r²SCAN+rVV10 run on cuprous selenide (Cu2Se) (space group C2/m) finished: mean Bader basin volume (Cu) = 12.1 Å³, mean Bader basin volume (Se) = 24.6 Å³
r²SCAN+rVV10 run on AgCd2AlTe4 (space group I-42m) finished: lattice thermal conductivity in its best direction at 300 K by the Boltzmann equation in r2SCAN = 2.11 W/(m K)
r²SCAN+rVV10 run on NaTlCd2Br6 (space group C2/c) finished: energy above hull = 99 meV/atom, cohesive energy = 2.60 eV/atom, density = 4.48 g/cm³, formation energy with spin-orbit coupling = -1.072 eV/atom
r2SCAN run on Pd2CuAg (space group R-3m) finished: energy of formation = -0.07 eV/atom
r2SCAN run on PdIn4Ga (space group I41/amd) finished: interband ε2 (3 eV) = 7.8, interband ε2 (5 eV) = 3.6
r2SCAN run on Cu2CdSnSe2S2 (space group Fmm2) (remark: without LO-TO splitting) finished: top optical phonon = 314 cm-1
r2SCAN run on C14 YbRu2 finished: states at the Fermi level per eV per atom of its element (Yb 5d) = 0.29, states at the Fermi level per eV per atom of its element (Yb 4f) = 2.54, states at the Fermi level per eV per atom of its element (Ru 4d) = 1.07
r2SCAN run on Sr2Ni2Ge (space group C2/c) finished: electrons per atom (filled shells, Ni 3d) = 9.0, band centre from the Fermi level (filled shells, Ni 3d) = -1.56 eV, electrons per atom (filled shells, Ge 4s) = 1.7, band centre from the Fermi level (filled shells, Ge 4s) = -8.79 eV, electrons per atom (filled shells, Ge 4p) = 3.7, band centre from the Fermi level (filled shells, Ge 4p) = -2.82 eV
r²SCAN+U+rVV10 run on CdMnI4 (space group C2/m) finished: sizes of spin moments (with spin-orbit coupling, Mn) = 4.63 μB
r²SCAN+rVV10 run on CsGdHgS3 (space group Cmcm) finished: electron density of states mass = 0.39 m_e, effective density of conduction states at 300 K = 6.1e+18 per cm³, distance to the next conduction band of its spin = 0.44 eV, hole mass = 1.4 m_e, hole density of states mass = 1.9 m_e, effective density of valence states at 300 K = 6.6e+19 per cm³
r2SCAN run on Zr2NiRu (space group P4/mmm) finished: log moment slope with log volume = 3.39, hydrostatic bulk modulus = 161 GPa
r²SCAN+rVV10 run on RbSrErBr6 (space group P-31c) (remark: 4f levels left out) finished: calculated least direct gap = 5.26 eV
PET-OMat-S (machine-learned potential) run on NbZn4 (space group R-3m) finished: elastic constant C11 = 85.18 GPa, elastic constant C12 = 119.1 GPa, elastic constant C13 = 41.48 GPa, elastic constant C33 = 169.9 GPa, elastic constant C44 = 2.22 GPa
r²SCAN+rVV10 shifted to the HSE06 gap run on Cs2VSe3 (space group Cmcm) finished: refractive index at long wavelengths = 2.46, electronic permittivity = 6.08, refractive index at 589 nm = 2.62, birefringence at long wavelengths = 0.421, birefringence at 589 nm = 0.253, onset of direct absorption at 1 per μm = 1.51 eV
DD-RSH-CAM run on Ba3Sn2 (space group P43212), In_Sn defect finished: transition level above valence band (+1/0) = 0.14 eV, transition level below conduction band (+1/0) = 0.52 eV, transition level above valence band (0/-1) = 0.29 eV, transition level below conduction band (0/-1) = 0.37 eV
r2SCAN run on Ni4CuSn (space group C2/m) finished: bulk modulus = 187 GPa
r2SCAN run on EuRhF6 (space group P-1), 151Eu Mössbauer spectrum finished: isomer shift against EuF3 (Eu) = -1.1 mm/s
r²SCAN+U+rVV10 run on CrVO2Cl2 (space group Pmm2) finished: mean Bader basin volume (Cr) = 8.3 Å³, mean Bader basin volume (V) = 8.4 Å³, mean Bader basin volume (O) = 12.0 Å³, mean Bader basin volume (Cl) = 28.0 Å³
HSE06 + spin-orbit coupling run on RbNbB2O6 (space group Pmn21), holes in the valence band finished: Seebeck coefficient at 300 K (doping 1e+18 per cm³) = 708 μV/K, Seebeck coefficient at 300 K (doping 1e+19 per cm³) = 509 μV/K, Seebeck coefficient at 300 K (doping 1e+20 per cm³) = 312 μV/K, Seebeck coefficient at 300 K (doping 1e+21 per cm³) = 121 μV/K
ωB97X run on Cs2BaCd2S4 (space group C2/m) finished: calculated band gap = 7.31 eV
r2SCAN run on CaAgGa (space group P-6m2) finished: unscreened plasma energy of free electrons = 5.76 eV, least unscreened plasma energy over polarisations = 5.49 eV, lowest plasmon = 1.93 eV, width of clear window above plasmon = 0.00 eV, plasmonic quality −ε1/ε2 at 633 nm = 0.98, sunlight absorbed by an opaque piece = 31 %
r²SCAN+U run on Mn3O2F4 (space group P42/mnm), 600 K finished: lattice thermal conductivity within one 100 nm grain (a) = 2.9 W/(m K), lattice thermal conductivity within one 100 nm grain (b) = 2.9 W/(m K), lattice thermal conductivity within one 100 nm grain (c) = 4.9 W/(m K)
r2SCAN run on BaSrZn2 (space group Pmc21) finished: elastic constant (C44) = 11.0 GPa, elastic constant (C55) = 4.4 GPa, elastic constant (C66) = 8.7 GPa
r²SCAN+U run on ferric metaphosphate (FeP3O9) (space group P212121) finished: field gradient Vzz (Fe) = 2.46 ×10²¹ V/m², field gradient's asymmetry (Fe) = 0.65